Calculated properties

At the DFT (LDA) level, NiPd<sub>2</sub>IrSi<sub>4</sub> (Pm, #6) shows a density of states within about 0.2 eV of the Fermi level of 0.239 states/eV per atom.
According to hybrid DFT (HSE06), a (010) film of GdSi (about 8 Å thick) has a density of states within about 0.2 eV of the Fermi level of 0.283 states/eV per atom, a spin polarisation near the Fermi level of 61.90 % and a largest spin moment on one atom of 7.312 μB.
According to hybrid DFT (HSE06), the (101) facet of Sn<sub>3</sub>YLa<sub>4</sub> (I4/mcm, #140) (8.3 Å film) has a density of states within about 0.2 eV of the Fermi level of 0.763 states/eV per atom.
At the AM05 level, AlCuIr<sub>2</sub> (P4/mmm, #123) shows a density of states within about 0.2 eV of the Fermi level of 0.943 states/eV per atom and a mean Fermi velocity of 3.066 10⁵ m/s.
At the DFT-PBEsol level, AlCrMnW (F-43m, #216) shows a density of states within about 0.2 eV of the Fermi level of 0.794 states/eV per atom, a mean Fermi velocity of 2.270 10⁵ m/s, a spin polarisation near the Fermi level of -78.40 %, a shear modulus (Hill average) of 119.3 GPa, a Young's modulus (Hill average) of 306.5 GPa and an elastic constant C11 of 356.7 GPa.
At the HSE12s+SOC level, HfCoZn (Cmcm) shows a density of states within about 0.2 eV of the Fermi level of 0.480 states/eV per atom.
According to DFT (r2SCAN), Cr2Ta2C3 (C2/m) (+1% biaxial strain in the (010) plane) has a density of states within about 0.2 eV of the Fermi level of 0.459 states/eV per atom, an energy relative to the unstrained cell of 3.837 meV/atom and a mean in-plane stress, positive in tension of 5.620 GPa.
At the BEEF-vdW level, NiFe<sub>3</sub> (P2/m, #10) shows a density of states within about 0.2 eV of the Fermi level of 0.845 states/eV per atom, a mean Fermi velocity of 3.002 10⁵ m/s, a spin polarisation near the Fermi level of -64.08 % and a largest spin moment on one atom of 2.605 μB.
According to DFT (LDA), HfPdZn4 (P4/mmm) has a density of states within about 0.2 eV of the Fermi level of 0.461 states/eV per atom.
At the vdW-DF-cx level, AuMoNb<sub>2</sub> (P4/mmm, #123) shows a density of states within about 0.2 eV of the Fermi level of 0.857 states/eV per atom and a mean Fermi velocity of 3.731 10⁵ m/s.
According to hybrid DFT (HSE06), D022 Pd<sub>3</sub>V (I4/mmm, #139) (+1% biaxial strain in the (001) plane) (remark: doubtful: the run may have ended in a false, metastable or unconverged electronic or spin state) has a density of states within about 0.2 eV of the Fermi level of 0.685 states/eV per atom, a spin polarisation near the Fermi level of 34.67 %, a largest spin moment on one atom of 2.289 μB and a mean in-plane stress, positive in tension of -3.275 GPa.
At the optB86b-vdW level, C2GeSi2 (R-3m) shows a density of states within about 0.2 eV of the Fermi level of 0.193 states/eV per atom.